Formula; Space group; System; Theory; Remark; Result
ordered ZnSe₀.₈S₀.₂; I4̄, No. 82; -; r²SCAN; -; magnetization M 0.00 Bohr magnetons per atom
Ni₂AgCu₅; C2/m, No. 12; +2% [001] uniaxial strain; PET-OMat-S (machine-learned potential); -; average volume per atom 12.3 Å3/atom
RhPt₂Ag; R3̄m, No. 166; -; r²SCAN + SOC; -; "magnetocrystalline anisotropy constant 5.05 MJ/m³; anisotropy energy E_ani 1.9 meV per magnetic atom; magnetocrystalline anisotropy field μ₀H_A 52 T; magnetic hardness parameter √(K/(μ₀M_s²)) 10.27; upper bound on (BH)_max 12 kJ/m³; spin magnetization 0.25 T"
CsK₄AgP₂; P6₃/mmc, No. 194; -; HSE06; -; "calculated smallest direct band-gap energy Eg,dir 1.29 eV; calculated Eg (with SOC) 1.25 eV"
Sc₂Zr₂Rh₃; R3̄m, No. 166; -; r²SCAN; -; "average Bader volume of Sc 12.4 Å3; average Bader volume of Zr 14.3 Å3; average Bader volume of Rh 26.9 Å3"
Ag₃BiCd₂O₆; C2/m, No. 12; (110) surface, a half-occupied layer of Ag termination above O; r²SCAN; -; workfunction 5.37 eV
MnCmO₄; I4₁/amd, No. 141; -; r²SCAN+U; -; "principal component of the electric field gradient at the manganese site -3.78 ×10²¹ V/m²; EFG asymmetry parameter η at the Mn site 0.00; Mn quadrupolar coupling constant CQ (absolute value) 30.1 MHz; highest Mn NQR frequency 9.04 MHz; principal component of the electric field gradient at the oxygen site 8.04 ×10²¹ V/m²; EFG asymmetry parameter η at the O site 0.14"
ScO; Pmmn, No. 59; -; r²SCAN with the coupling to phonons; -; Sommerfeld coefficient γ (r2SCAN, SOC-corrected where applicable) 1.19 mJ/(mol K²)
CuMg5O6; C2/m; at 300 K; r²SCAN; -; "ω at 50% κph accumulation (100 nm grains) 143 cm-1; ω at 90% κph accumulation (100 nm grains) 395 cm-1"
Tl₃Ca₂UTe₆; C2/m, No. 12; -; HSE06; -; calculated smallest direct band-gap energy Eg,dir 0.90 eV
Sb₆O₁₃; Cm, No. 8; (101̄) surface; r²SCAN+rVV10; may be polar; surface energy per unit area 1.14 J m-2
Ca2YSbO6; R3; -; r²SCAN; signs depend on the cell's orientation; "SHG tensor component d33 -1.63 pm/V; SHG tensor component d22 1.20 pm/V; SHG tensor component d31 0.24 pm/V; SHG tensor component d11 -0.01 pm/V"
ZnCrTiS₄; Imma, No. 74; -; r²SCAN; -; maximum spin moment within an atomic sphere 2.77 Bohr magnetons
YV₆Sn₂Ge₄; P6/mmm, No. 191; -; r²SCAN; -; "minimum vanadium–germanium bond distance d_min 2.63 Å; nearest-neighbour Sn–Sn distance 2.77 Å; minimum yttrium–tin bond distance d_min 2.91 Å"
Ta3Ni20B6; Fm-3m; dilute O solute on B's site; r²SCAN; -; "solution energy E_sol at solute saturation 4.10 eV; ΔV on adding the solute 2.9 Å³ per solute atom"
Li2LaGdF8; I-4; -; r²SCAN; -; "energy above the convex hull 25 meV/atom; cohesion energy 5.52 eV per atom; density 4.91 g/cc"
Ti4TaO2; P63/mmc; (10-10) surface; r²SCAN; -; surface energy per unit area 2.14 J m-2
Ru₂PtNi; Cmmm, No. 65; +2.4% (100) biaxial strain, out-of-plane dimension fixed; AM05; -; "mean density of states in a window of roughly ±0.2 eV centred on EF 1.591 states/eV per atom; average band velocity magnitude at EF 3.323 10⁵ m/s; strain-induced change in total energy 29.68 meV/atom; mean biaxial stress (tension positive) 14.39 GPa"
ordered Mg₀.₄Cd₀.₆Se; I4̄m2, No. 119; Cd vacancy, 4e (0, 0, 0.2); HSE06; further charges may be stable; "(2+/0) charge transition level above the VBM 0.78 eV; (2+/0) charge transition level below the CBM 1.47 eV; (0/2-) charge transition level above the VBM 1.04 eV; (0/2-) charge transition level below the CBM 1.22 eV"
Cu₂CdO₄; I4₁/a, No. 88; n-type conduction; r²SCAN + SOC; The undoped crystal's own electrons and holes change the coefficient by 10 μV/K or more up to 10¹⁹ per cm³ at 600 K and up to 10²⁰ at 900 K, and the second set's often at heavier doping and lower temperature too. Those values hang on the gap, and on giving electrons and holes the same relaxation time. r2SCAN usually makes a gap too narrow. HSE06 gives these bands a gap of 1.76 eV; "(PF/τ)_max (300 K) 8.8 ×10¹⁰ W/(m K² s); (PF/τ)_max (600 K) 20 ×10¹⁰ W/(m K² s); (PF/τ)_max (900 K) 28 ×10¹⁰ W/(m K² s)"
Mg₆CuAg₅; Cmmm, No. 65; -; r²SCAN; -; "absorptive part of the interband relative permittivity at 3 eV 3.8; absorptive part of the interband relative permittivity at 5 eV 2.4"
MoO₂(TeO₃); P2₁/c, No. 14; -; r²SCAN+rVV10; -; stiffness coefficient c46 3.8 GPa
Nb3Ir; Pm-3n; -; HSE06, corrected for spin-orbit coupling; -; ΔEf -0.57 eV per atom
KAgSe; P4/nmm; -; r²SCAN+rVV10 and r²SCAN; -; "band center of the strongest IR absorption 137 cm-1; integrated intensity of the strongest infrared absorption band 167 km/mol; total infrared intensity 324 km/mol; largest ωLO among the polar modes 172 cm-1"
MoCoRh₅Pb; Pmmm, No. 47; lattice fixed to that of MoCoRh₅Ga; PET-OMat-S (machine-learned potential); -; lowest zone-center optical phonon frequency (negative if imaginary) 113.9 cm-1
CoNi₃Si₄; R3, No. 146; ε_biax = +1% in the (112̄0) plane; HSE06; -; mean density of states in a window of roughly ±0.2 eV centred on EF 0.158 states/eV per atom
Sc₆Au₅Sn; Immm, No. 71; -; r²SCAN; -; ⟨ε2^inter⟩ (800–2500 nm) 20
LaTiF₆; Immm, No. 71; -; r²SCAN+U; -; "electron effective mass for density of states calculations 5.2 m₀; effective density of states at the conduction band edge at 300 K 3e+20 cm⁻³; CB1–CB2 separation within the CBM spin channel 0.00 eV; E_CBM(opposite spin) − E_CBM 0.61 eV; effective mass of a hole (m*h) 18 m₀; hole DOS mass mdh 9.1 m₀"
MgHgTe2; R3m; at 300 K; r²SCAN+rVV10; -; "median heat-carrier MFP 17 nm; median vg of heat-carrying phonons 1.5 km s⁻¹; median τ of heat-carrying phonons 9.6 ps"
CaPS₃; R3̄, No. 148; -; PET-OMat-S+D3(BJ) (machine-learned potential); -; average volume per atom 22.7 Å3/atom
Ca₂TlN; Cmcm, No. 63; -; r²SCAN; -; "3d-projected local density of states at the Fermi level per eV per calcium atom 0.14; 6s-projected local density of states at the Fermi level per eV per thallium atom 0.029; 6p-projected local density of states at the Fermi level per eV per thallium atom 0.70; 2p-projected local density of states at the Fermi level per eV per nitrogen atom 0.13"
CuRhO3; Cmmm; -; r²SCAN+U; -; "minimum copper–oxygen bond distance d_min 1.84 Å; minimum rhodium–oxygen bond distance d_min 1.96 Å"